Simulation summary

V5Pd (Cmmm) was studied in r²SCAN+SOC, where its volume of the unit cell (12 atoms) equals 161.2 Å³.

Within r2SCAN, SrHI (P4/nmm) is found to have a unit-cell volume of 164.1 Å³, a number of formula units Z of 2 and a volume per atom of 27.35 Å³.

Within r2SCAN, InNi4Zr (F-43m, cubic) is found to have a cell volume (Z = 4) of 322.6 Å³.

Within r2SCAN, K2TiO3 (Imm2) is found to have a unit cell volume (12 atoms) of 186.8 Å³.

TiSbS4 (C2/m, monoclinic) was studied in r²SCAN+rVV10, where its unit cell volume (12 atoms) equals 260.4 Å³ and its volume per atom equals 21.70 Å³.

Ac2La4O6Te3 (I4/mmm, tetragonal) was studied in r2SCAN, where its conventional cell volume (Z = 2) equals 696.0 Å³ and its volume per atom equals 23.20 Å³.

Within r²SCAN+U, Ni2ZnTeO6 (Pnnm, orthorhombic) is found to have a cell volume V of 218.2 Å³ and a number of formula units Z of 2.

claudetite I (As2O3) was studied in vdW-DF-cx, where its cell volume equals 308.2 Å³, its number of atoms in the cell equals 20 and its volume per atom equals 15.41 Å³.

hexagonal Gd2O3 (P-3m1) was studied in MACE-MPA-0+D3(BJ) (machine-learned potential), where its unit-cell volume equals 70.45 Å³, its number of atoms in the cell equals 5 and its volume per atom equals 14.09 Å³.

SnSiO4 (F-43m) was studied in rigid-ion Morse (force field), where its unit cell volume (24 atoms) equals 540.7 Å³.

C6Cl2N4S2 (P2_1/c, monoclinic) was studied in r²SCAN+D3(BJ), where its unit cell volume (Z = 2) equals 426.7 Å³ and its volume per atom equals 15.24 Å³.

Within HSE06, HfZrSbP (P-6m2) is found to have a unit cell volume of 165.5 Å³, a number of atoms in the cell of 8 and a volume per atom of 20.68 Å³.

Within PET-OMat-S (machine-learned potential), ZnSnN2 (P3m1) is found to have a unit cell volume of 56.17 Å³ and a number of atoms in the cell of 4.

Within MACE-MPA-0+D3(BJ) (machine-learned potential), BeCd2HgS4 (Pmm2) is found to have a volume of the unit cell of 175.3 Å³ and a number of atoms in the cell of 8.

Within r2SCAN, AuLaGe (P6_3mc, hexagonal) is found to have a conventional cell volume of 143.6 Å³ and a number of atoms in the cell of 6.

Within r2SCAN, SrMg2Rh2 (P4/mbm) is found to have a cell volume V (10 atoms) of 188.4 Å³.